Calculated properties

| formula | symmetry | theory | wavelength of the reflectance dip [nm] | minimum reflectance of the dip [%] |
|---|---|---|---|---|
| BaMg2AuGa | I4mm | r2SCAN | 720 | 61 |
| AgAu$_{12}$Zn$_3$ | P4/mmm | r2SCAN | 510 | 46 |
| RhPdZnSn | F$\bar{4}$3m | r2SCAN | 460 | 33 |